DFT-HSE06 run on Cs₆GaSb₃ (P2₁/m, #11), (101̄) face, outermost layer Cs, subsurface 2 Cs, Sb, Cs and 2 Sb, from the bulk band edges finished: surface ionization potential = 1.99 eV
DFT-r2SCAN run on CuAlSeS (Cc, #9), (111̄) face, outermost layer S, subsurface Al, from the bulk band edges finished: surface ionization potential = 5.43 eV
DFT-r2SCAN run on La₅Gd₃O₁₂ (P1, #1), (010) face, outermost layer LaO₂, subsurface La₂O₂, from the bulk band edges finished: surface ionization potential = 4.50 eV
DFT-r2SCAN run on cubic antiperovskite Ca₃SbN, (110) face finished: surface ionization potential = 1.95 eV
DFT-HSE06 run on Rb₂Mo₃O₉(SeO₃) (P6₃, #173), (0001) face, outermost layer Rb, subsurface 3 O, from the bulk band edges finished: surface ionization potential = 7.14 eV
DFT-r2SCAN run on Ag₃F₈ (P2₁/c, #14), (101̄) face, outermost layer a half layer of Ag, subsurface AgF₃, from the bulk band edges finished: surface ionization potential = 8.34 eV
DFT-r2SCAN run on AgCuS (Pnma), (110) surface, ending in Ag over Cu2S2, from the bulk band edges finished: surface ionization potential = 5.02 eV
DFT-r2SCAN run on Cs2Al2P2S (C2/m), (110) surface, 11.2 Å film finished: surface ionization potential = 3.34 eV
DFT-HSE06 run on Ba₃MgSb₂O₉ (P6₃/mmc, #194), (101̄0) face, outermost layer a half layer of Ba₂Mg₂, subsurface O, from the bulk band edges finished: surface ionization potential = 5.37 eV
DFT-HSE06 run on K₃NbS₄ (Pnma, #62), (010) face, outermost layer K, subsurface S, from the bulk band edges finished: surface ionization potential = 4.82 eV
DFT-r2SCAN run on beta-SbO₂ (C2/c, #15), (111) face, outermost layer O, subsurface O, O and SbO, from the bulk band edges finished: surface ionization potential = 7.31 eV
DFT-r2SCAN run on Cs₂Cu₃SnF₁₂ (R3̄m, #166), (0001) face, outermost layer Cs, subsurface 3 F, from the bulk band edges finished: surface ionization potential = 6.13 eV
DFT-HSE06 run on Fe₂ScF₉ (P3̄m1, #164), (011̄1) face, outermost layer a half layer of F, subsurface Fe₂ScF₆, from the bulk band edges finished: surface ionization potential = 11.97 eV
DFT-r2SCAN run on Cd₃ZnS₄ (P4̄3m, #215), (100) face, outermost layer a half layer of Cd, subsurface 2 S, from the bulk band edges finished: surface ionization potential = 5.76 eV
DFT-HSE06 run on β-NaFeO2-type MgSiN₂, (010) face, outermost layer N, subsurface MgSi, from the bulk band edges finished: surface ionization potential = 6.40 eV
r²SCAN+rVV10 run on CuCd₂GaTe₄ (I4̄2m, #121), (110) face, outermost layer CuGaTe₂, subsurface Cd₂Te₂, from the bulk band edges finished: surface ionization potential = 5.11 eV
DFT-HSE06 run on KGdPdO₃ (C2/m, #12), (001) face, outermost layer K, subsurface O, from the bulk band edges finished: surface ionization potential = 3.11 eV
DFT-HSE06 run on CNAS (Ca₃Al₃NbSi₂O₁₄), (101̄0) face, outermost layer O, subsurface Ca, from the bulk band edges finished: surface ionization potential = 8.59 eV
r²SCAN+rVV10 run on OsAsSe (P21/c), (100) surface finished: surface ionization potential = 5.23 eV
DFT-HSE06 run on LaCuMgFeO₆ (Pc, #7), (010) face, outermost layer 2 O, subsurface MgO, from the bulk band edges finished: surface ionization potential = 7.62 eV
DFT-r2SCAN run on HfGeSe (P4/nmm, #129), (100) face, 11.1 Å thick layer finished: surface ionization potential = 4.46 eV
DFT-PBEsol run on Mg2ZnTe3 (Cc), (010) surface, 13.4 Å film finished: surface ionization potential = 5.68 eV
DFT-r2SCAN run on Li6Tc3N6HF2 (P63/mcm), (0001) surface finished: surface ionization potential = 6.24 eV
DFT-HSE06 run on Sc3GaO6 (R-3), (21-34) surface, ending in Sc2O3 over Sc2Ga2O6, from the bulk band edges finished: surface ionization potential = 7.08 eV